DFT results

* Sc5SnS4 (space group I4/m): DFT (r2SCAN) unit-cell volume 385.8 Å³, number of formula units Z 2
* SrCaO4 (space group C2): DFT (PBEsol) volume of the conventional unit cell 163.1 Å³, number of atoms in the cell 12
* NiRbCsO₃ (space group Ama2): DFT (r2SCAN) unit cell volume (24 atoms) 501.1 Å³, volume per atom 20.88 Å³
* HfAuRbTe₃ (space group P2₁/m): r²SCAN+rVV10 conventional cell volume (12 atoms) 374.8 Å³
* Pd₂Pt (space group Fmmm): WC unit cell volume 176.8 Å³, number of formula units Z 4, volume per atom 14.73 Å³
* HfZr2O6 (space group Immm): MACE-MPA-0 (machine-learned potential) unit cell volume (18 atoms) 202.6 Å³
* OsCa₁₈O₁₉ (space group R-3): DFT (r2SCAN) volume of the unit cell (hexagonal axes, Z = 3) 1533 Å³
* InTl₃O₆ (space group Ia-3): hybrid DFT (HSE06) cell volume V (Z = 8) 1138 Å³